Calculated properties

[r²SCAN+rVV10] P63/mmc K3As(10-10) on I-42d CuGaS2(101): work of separation (WoS) = 0.974 J m⁻², minimum interfacial distance = 2.34 Å, dipole-induced potential shift at the interface = -2.12 eV
[r²SCAN+rVV10] P6_3/mmc Zr(0001)/Fm-3m HfO2(111) junction (remark: this method failed a lab check: work of separation): work of separation (WoS) = 1.88 J m⁻²
[r²SCAN+rVV10] Fm-3m Pt(111)/P6_3/mmc Ti2InN(0001) junction, coincidence cell 2: work of separation (WoS) = 6.14 J m⁻², minimum interfacial distance = 2.43 Å, ΔΦ (Pt relative to Ti2InN) = 0.937 eV
[r²SCAN+rVV10] I-42d AgAlSe2(101)/Fm-3m CrN(100) junction: work of separation (WoS) = 1.16 J m⁻², minimum interfacial distance = 1.90 Å, dipole-induced potential shift at the interface = 1.29 eV
[r²SCAN+rVV10] F-43m GaAs(111)B on P-3m1 CaZn2As2(0001): work of separation (WoS) = 1.05 J m⁻², minimum interfacial distance = 2.40 Å, dipole-induced potential shift at the interface = 0.37 eV
[r²SCAN+rVV10] Pm-3m LiTl(110) on I4/mcm Ta2Ni(110), fit 2: work of separation (WoS) = 2.63 J m⁻², minimum interfacial distance = 2.80 Å, ΔΦ (LiTl relative to Ta2Ni) = -0.331 eV
[r²SCAN+rVV10] Fm-3m HgF2(110)/P2_1/c Ca3WO6(001) junction, coincidence cell 2: work of separation (WoS) = 1.94 J m⁻², minimum interfacial distance = 2.03 Å, dipole-induced potential shift at the interface = 1.40 eV
[r²SCAN+rVV10] Pm-3m TiRu(111)/Fm-3m Cu(111) junction: work of separation (WoS) = 3.64 J m⁻², minimum interfacial distance = 2.49 Å, ΔΦ (TiRu relative to Cu) = -0.691 eV
[r²SCAN+rVV10] P6_3/mmc Er(10-10)/Pm-3n Nb3Sn(100) junction: work of separation (WoS) = 3.10 J m⁻², minimum interfacial distance = 2.81 Å, ΔΦ (Er relative to Nb3Sn) = -0.09 eV
[r²SCAN+rVV10] Cmcm ScGe2(001)/I4/mmm Pt2Si(101) junction: work of separation (WoS) = 2.69 J m⁻², minimum interfacial distance = 2.38 Å, ΔΦ (ScGe2 relative to Pt2Si) = -0.97 eV
[r²SCAN+rVV10] P2_1/c Bi2O3(10-1)/R-3m Ge4As2Te7(0001) junction: work of separation (WoS) = 0.25 J m⁻², minimum interfacial distance = 3.18 Å, dipole-induced potential shift at the interface = -0.22 eV
[r²SCAN+rVV10] Pm-3m CoAl(110)/P6_3/mmc AgCoO2(10-10) junction (remark: this method failed a lab check: work of separation): work of separation (WoS) = 2.73 J m⁻²